First-principles data

VWPt4 intermetallic (P4/mmm) by DFT (r2SCAN) -> N_3d(EF) of V in states/(eV·V atom) 1.26, N_5d(EF) of W in states/(eV·W atom) 0.67, N_5d(EF) of Pt in states/(eV·Pt atom) 0.35
ScTaAl2 (Pmmm) by DFT (r2SCAN) -> DOS(EF) (with SOC) 0.52 per eV per atom, spin-orbit-corrected cohesive energy E_coh 5.01 eV atom⁻¹